Computed values

Crystal & Symmetry & System & Theory & Remark & Result \\
\hline
Si(001)–PtSi interface, with interfacial Ge & - & - & r2SCAN with HSE06 band edges & this method failed its lab check & Schottky barrier Φn 0.83 eV; Schottky barrier Φp 0.29 eV \\
stannite Cu2ZnGeTe4 & - & - & HSE06 + SOC & - & intrinsic carrier conc. (T = 300 K) 1.1e+17 cm^-3; intrinsic carrier conc. (T = 600 K) 2.6e+18 cm^-3; intrinsic carrier conc. (T = 900 K) 1e+19 cm^-3 \\
Ta(110)/CsCuO(110) junction & - & - & r2SCAN+rVV10 & this method failed a lab check: work of separation & W_sep 0.44 J/m^2 \\
NbPtCu & P-6m2 & - & DFT-r2SCAN & - & V/N 14.8 Å3/atom \\
Sr2PtSe & R-3m & - & DFT-r2SCAN & - & unit-cell parameter a 4.379 Å; mean distance between the strontium site and the 6 closest atoms 3.106 Å \\
Ag3F4 & R-3m & - & r2SCAN+rVV10 & - & net magnetization 0.14 μB/atom \\
AgAuSn8 & C222 & - & mBEEF & - & average DOS within approximately ±0.4 eV of the Fermi level 0.424 states/eV per atom \\
BeCdSn2As4 & I-4 & Sn-site vacancy, site 2b at 0 0 0.5, in the growth that favours it most & r2SCAN+rVV10 with HSE06 band edges & further charges may be stable & defect formation energy at the valence band maximum (q = +2) 2.10 eV; defect formation energy at the valence band maximum (q = +1) 2.04 eV; defect formation energy at the valence band maximum (q = 0) 1.55 eV; defect formation energy at the valence band maximum (q = -1) 2.79 eV; defect formation energy at the valence band maximum (q = -3) 4.96 eV \\